Calculated properties

Task: estimate the rev-vdW-DF2 result for Ba3PbO4 (Amm2).
Answer: unit-cell volume 327.4 Å³, number of atoms in the cell 16 and volume per atom 20.46 Å³

Task: estimate the HSE06 result for chalcopyrite CuGaS2.
Answer: unit cell volume (Z = 4) 303.2 Å³

Q: What does PBE+D3(BJ) give for trigonal Se?
A: The conventional cell volume is 73.30 Å³ and the number of atoms in the cell is 3.

Task: estimate the PBE+U result for CaNiF5 (C2/c).
Answer: conventional cell volume (28 atoms) 401.5 Å³

Q: What does vdW-DF-cx give for B2 RuAl (Pm-3m)?
A: The volume of the unit cell (2 atoms) is 26.52 Å³ and the volume per atom is 13.26 Å³.

Task: estimate the PBEsol result for WVO4 (P-421m).
Answer: unit cell volume 123.3 Å³ and number of formula units Z 2

Q: What does PET-OMat-S (machine-learned potential) give for Cs2SnF6 (P-3m1)?
A: The cell volume V (9 atoms) is 186.1 Å³ and the volume per atom is 20.68 Å³.

Task: estimate the r2SCAN+U result for KSrFeIrO6 (I-4).
Answer: cell volume (Z = 2) 241.6 Å³

Q: What does r²SCAN give for TiRuO4 (P21/c)?
A: The volume of the unit cell (Z = 4) is 250.3 Å³ and the volume per atom is 10.43 Å³.

Task: estimate the r²SCAN result for Ba2LuAuO4 (P4/mmm).
Answer: unit cell volume (8 atoms) 155.0 Å³

Q: What does HISS give for ordered Ta0.5Nb0.5W3 (P4/mmm)?
A: The conventional cell volume is 129.0 Å³ and the number of atoms in the cell is 8.

Q: What does r²SCAN give for KAg23GdAl7F48 (P1)?
A: The cell volume V is 1067 Å³, the number of formula units Z is 1 and the volume per atom is 13.34 Å³.